First-principles data

| compound | symmetry | method | remark | result |
|---|---|---|---|---|
| Th(TeO$_3$)$_2$ | P2$_1$/c | DFT-r2SCAN | - | net magnetic moment 0.00 μB/formula unit |
| ZrNbCo$_2$As$_2$ | P2$_1$/m | DFT-r2SCAN | - | total magnetic moment per formula unit 1.04 μB |
| Sr3Co2O5Br2 | I4/mmm | DFT-r2SCAN | another spin order may be lower | total spin moment 6.70 μB/formula unit |
| LuGa$_5$ | Cmmm | DFT-r2SCAN | - | magnetic moment per formula unit 0.00 μB |
| AlCr$_2$Ta$_3$O$_{12}$ | I4$_1$md | r2SCAN+U | - | net moment per formula unit 0.00 μB |
| La$_3$AgSi$_2$ | Pnma | DFT-r2SCAN | - | magnetic moment 1.9 μB/formula unit |
| PbSnAs$_2$ | P3m1 | DFT-r2SCAN | - | total magnetic moment 0.00 μB/formula unit |
| RbMnP$_3$O$_9$ | R3 | DFT-r2SCAN | - | total magnetic moment per formula unit 0.00 μB |
| FeCo$_3$Pt$_2$ | P3m1 | DFT-PBEsol | doubtful; another spin order may be lower | magnetic moment 8.12 μB/formula unit |
| CdCo$_3$O$_4$ | R3m | DFT (LDA) | not the ground state | total spin moment 8.82 μB per formula unit |
| Ho$_2$MnSi$_2$ | C2/m | DFT-r2SCAN | 4f moments left out | total magnetic moment 0.00 μB per formula unit |
| CrNi$_8$Ir$_2$ | C2/m | DFT-r2SCAN | - | total spin moment per formula unit 1.88 μB |
| Rb$_3$La$_3$NpO$_8$ | R$\bar{3}$m | r2SCAN+U | - | magnetic moment 3.0 μB/formula unit |
| SrMnFeC2 | I-4m2 | DFT-r2SCAN | - | magnetic moment 1.03 μB per formula unit |
| TiGe$_{23}$N$_{32}$ | C2/m | r2SCANh | - | total spin moment 0.00 μB/formula unit |
| Ti$_2$PdAg | Fm$\bar{3}$m | PBEsol+SOC | another spin order may be lower | net moment 1.05 μB/formula unit |